With r2SCAN+rVV10, we obtain for ZnBiLaO4 (Pca2_1) a conventional cell volume (56 atoms) of 842.8 Å³.
With PET-OMAD-S (machine-learned potential), we obtain for Cd2CaAs2 (P-3m1) a conventional cell volume (Z = 1) of 117.3 Å³ and a volume per atom of 23.47 Å³.
With DFT-PBEsol, we obtain for Sn2In2Au5 (P-3m1) a conventional cell volume (9 atoms) of 193.0 Å³.
With DFT (LDA), we obtain for AlAuBrI3 (P1) a conventional cell volume (Z = 1) of 202.5 Å³.
With hybrid DFT (HSE06), we obtain for Ba2CaSnTe4 (P2/m) a conventional cell volume of 303.7 Å³ and a number of atoms in the cell of 8.
With DFT (r2SCAN), we obtain for Cu3FeC6N6 (P-31m) a conventional cell volume of 252.8 Å³ and a number of atoms in the cell of 16.
With DFT (r2SCAN), we obtain for SnLi2O3 (C2/c) a conventional cell volume (Z = 4) of 281.4 Å³.
Calculations on C10H18Br2N4S2Sn (P-1) with rVV10 yield a conventional cell volume of 415.0 Å³ and a number of atoms in the cell of 37.
With DFT-PBE, we obtain for CO2 (C2/c) a conventional cell volume of 191.6 Å³ and a number of formula units Z of 8.
With PET-OMAD-S (machine-learned potential), we obtain for HfGeSi2O8 (P3) a conventional cell volume of 225.0 Å³ and a number of atoms in the cell of 12.
Calculations on Zn2CdSTe2 (I-4m2) with hybrid DFT (HSE06) yield a conventional cell volume of 331.4 Å³, a number of atoms in the cell of 12 and a volume per atom of 27.61 Å³.
Calculations on Al3GaInN5 (Imm2) with DFT-PBEsol yield a conventional cell volume of 231.0 Å³ and a number of formula units Z of 2.
With DFT (r2SCAN), we obtain for GaCoFe8 (P4/m) a conventional cell volume of 118.2 Å³ and a number of atoms in the cell of 10.
With PET-OMat-S (machine-learned potential), we obtain for Zn3SSe2 (P3m1) a conventional cell volume (12 atoms) of 269.7 Å³.
Calculations on Y3Mg2Pt3 (P63/mcm) with DFT (r2SCAN) yield a conventional cell volume (16 atoms) of 347.5 Å³.
Calculations on ReN2 (P2_1/c) with DFT (r2SCAN) yield a conventional cell volume of 107.4 Å³, a number of formula units Z of 4 and a volume per atom of 8.950 Å³.
With SevenNet-0 (machine-learned potential), we obtain for Hg4Zn2La3 (C2/m) a conventional cell volume of 468.5 Å³ and a number of formula units Z of 2.
With DFT (r2SCAN), we obtain for SnIrTa (P4_2/mmc) a conventional cell volume (12 atoms) of 239.9 Å³.
Calculations on Al4Ni3 (C2/m) with EAM (force field) yield a conventional cell volume (Z = 2) of 194.6 Å³.
Calculations on TeI (R-3m) with DFT (r2SCAN) yield a conventional cell volume (hexagonal axes) of 458.0 Å³ and a number of atoms in the cell of 12.
With DFT-PBEsol, we obtain for B2PSb (C2/m) a conventional cell volume of 100.7 Å³ and a number of atoms in the cell of 8.
With DFT-PBE, we obtain for B20 CoSi (P213) a conventional cell volume (8 atoms) of 86.84 Å³.
Calculations on GaIn3Ca2Te8 (Pm) with optPBE-vdW yield a conventional cell volume of 485.7 Å³ and a number of formula units Z of 1.
With PET-MAD-S 1.6 (machine-learned potential), we obtain for Mo3Nb5C4 (Cm) a conventional cell volume (Z = 2) of 323.7 Å³.
With DFT (r2SCAN), we obtain for Sn3As4 (P63/m) a conventional cell volume (14 atoms) of 460.8 Å³ and a volume per atom of 32.91 Å³.
With rev-vdW-DF2, we obtain for TaNbAg2 (P4/mmm) a conventional cell volume (4 atoms) of 68.79 Å³.
With DFT-PBE, we obtain for GaSb a conventional cell volume (Z = 4) of 242.9 Å³ and a volume per atom of 30.36 Å³.
With DFT-PBEsol, we obtain for Zr7As4O8 (P-1) a conventional cell volume of 310.9 Å³, a number of atoms in the cell of 19 and a volume per atom of 16.36 Å³.
With DFT (r2SCAN), we obtain for 211 MAX phase AlV2C a conventional cell volume (Z = 2) of 94.56 Å³.
Calculations on Y2Ti3MoO12 (P-1) with DFT (r2SCAN) yield a conventional cell volume of 411.5 Å³, a number of formula units Z of 2 and a volume per atom of 11.43 Å³.
Calculations on TiOHCl (Pmm2) with BLYP yield a conventional cell volume of 55.25 Å³ and a number of formula units Z of 1.
Calculations on Li2Mg(CO3)2 (C2/m) with r2SCAN+rVV10 yield a conventional cell volume (Z = 2) of 215.8 Å³.